First-principles data

Crystal	Space group	Functional	Remark	Result	observed
Li2SrPuBr8	P-1, No. 2	r2SCAN+rVV10	-	energy above hull 53 meV/atom; cohesive energy 3.53 eV/atom; density 4.30 g/cm³; formation energy with spin-orbit coupling -1.807 eV/atom	-
Ba2Mg2MnF10	C2/m	r2SCAN+U	-	energy above hull 0.0 meV/atom; density 4.57 g/cm³	-
MgSiAsP	I212121, No. 24	r2SCAN	-	energy above hull 5 meV/atom; cohesive energy 3.63 eV/atom; density 2.98 g/cm³	-
ordered Cs0.5Rb0.5BH4	P-3m1, No. 164	r2SCAN	-	energy above hull 6 meV/atom; cohesive energy 3.16 eV/atom; density 2.38 g/cm³	-
Ag2AlSbS4	P1, No. 1	r2SCAN	-	energy above hull 92 meV/atom; cohesive energy 3.46 eV/atom; density 4.48 g/cm³; formation energy with spin-orbit coupling -0.492 eV/atom	-
Cs2PoBr2Cl4	I4/mmm	r2SCAN+rVV10	-	energy above hull 3 meV/atom; cohesive energy 2.93 eV/atom; density 4.28 g/cm³; formation energy with spin-orbit coupling -1.515 eV/atom	-
elpasolite Rb2KGaF6	-	r2SCAN	-	energy above hull 0.0 meV/atom; cohesive energy 4.11 eV/atom; density 3.85 g/cm³	-
NaInPaCl6	P-31c, No. 163	r2SCAN+rVV10	-	energy above hull 18 meV/atom; cohesive energy 4.02 eV/atom; density 3.43 g/cm³; formation energy with spin-orbit coupling -1.957 eV/atom	-
TlInGe2Cl8	P-1, No. 2	r2SCAN+rVV10	-	energy above hull 64 meV/atom; cohesive energy 3.09 eV/atom; density 3.81 g/cm³; formation energy with spin-orbit coupling -1.105 eV/atom	-
NaAg2SbCl6	R3, No. 146	r2SCAN+rVV10	-	energy above hull 37 meV/atom; cohesive energy 2.91 eV/atom; density 3.81 g/cm³; formation energy with spin-orbit coupling -1.095 eV/atom	-
rossite CaV2O6·4H2O	-	r2SCAN	-	energy above hull 4 meV/atom; cohesive energy 4.59 eV/atom; density 2.47 g/cm³	density 2.45 g/cm³ (rossite)
C7H5KO5S	P-1, No. 2	r2SCAN+rVV10	-	energy above hull 168 meV/atom; cohesive energy 5.11 eV/atom; density 1.93 g/cm³	-
K8As2Te	Immm, No. 71	r2SCAN+rVV10	-	energy above hull 2 meV/atom; cohesive energy 2.12 eV/atom; density 2.53 g/cm³; formation energy with spin-orbit coupling -0.666 eV/atom	-
PbSmInBr6	P-31c	r2SCAN+rVV10	4f levels left out	energy above hull 56 meV/atom; density 4.72 g/cm³; formation energy with spin-orbit coupling -1.398 eV/atom	-
K2ReF7	C2/c, No. 15	r2SCAN	-	energy above hull 30 meV/atom; cohesive energy 4.28 eV/atom; density 4.30 g/cm³; formation energy with spin-orbit coupling -2.733 eV/atom	-
Ba2CeZnS5	Cmc21, No. 36	r2SCAN+rVV10	-	energy above hull 10 meV/atom; cohesive energy 4.89 eV/atom; density 4.53 g/cm³	-
K2WBr4F2	C2/m, No. 12	r2SCAN+U+rVV10	-	energy above hull 11 meV/atom; density 4.32 g/cm³	-
Tl2InBr3	R-3c, No. 167	r2SCAN+rVV10	-	energy above hull 56 meV/atom; cohesive energy 2.79 eV/atom; density 5.98 g/cm³; formation energy with spin-orbit coupling -0.768 eV/atom	-
CuNiTeO6	P42nm, No. 102	r2SCAN+U	-	energy above hull 66 meV/atom; density 6.27 g/cm³; formation energy with spin-orbit coupling -0.935 eV/atom	-
BaVF5	P212121, No. 19	r2SCAN+U	-	energy above hull 0.0 meV/atom; density 4.68 g/cm³	-
CuTaO3F	P-1, No. 2	r2SCAN	-	energy above hull 51 meV/atom; cohesive energy 5.94 eV/atom; density 6.90 g/cm³; formation energy with spin-orbit coupling -2.392 eV/atom	-
LiBe2AlSe4	I-42m, No. 121	r2SCAN	-	energy above hull 48 meV/atom; cohesive energy 3.91 eV/atom; density 3.86 g/cm³	-
Fr2GeS3	C2/m, No. 12	r2SCAN+rVV10	-	energy above hull 0.0 meV/atom; density 4.87 g/cm³; formation energy with spin-orbit coupling -1.118 eV/atom	-
AuSbTe	C2/c	r2SCAN+rVV10	-	energy above hull 0.0 meV/atom; cohesive energy 3.16 eV/atom; density 9.09 g/cm³; formation energy with spin-orbit coupling -0.115 eV/atom	-
C12H13ClN2O4	P21	r2SCAN+rVV10	-	energy above hull 198 meV/atom; cohesive energy 4.90 eV/atom; density 1.53 g/cm³	-
RbNa2Mn3(P2O7)2Cl	C2/c, No. 15	r2SCAN+U	-	energy above hull 0.0 meV/atom; density 3.37 g/cm³	-
ErYO2(CN2)	P3m1	r2SCAN	4f levels left out	energy above hull 1 meV/atom; density 5.70 g/cm³	-
Cs2KMg2I7	I4/mmm, No. 139	r2SCAN+rVV10	-	energy above hull 61 meV/atom; cohesive energy 2.81 eV/atom; density 4.10 g/cm³; formation energy with spin-orbit coupling -1.437 eV/atom	-
Sb4SiTe7	P-3m1, No. 164	r2SCAN+rVV10	-	energy above hull 62 meV/atom; cohesive energy 2.86 eV/atom; density 6.23 g/cm³; formation energy with spin-orbit coupling -0.058 eV/atom	-
Mg2Al3CrS8	R-3m	r2SCAN	-	energy above hull 12 meV/atom; cohesive energy 4.30 eV/atom; density 2.76 g/cm³	-
K2PmPuO6	Fm-3m	r2SCAN	4f levels left out	energy above hull 0.0 meV/atom; density 5.81 g/cm³; net moment without 4f moments 0.00 μB per formula unit	-
K2TiW3O12	R-3m, No. 166	r2SCAN	-	energy above hull 26 meV/atom; cohesive energy 6.09 eV/atom; density 5.39 g/cm³; formation energy with spin-orbit coupling -2.502 eV/atom	-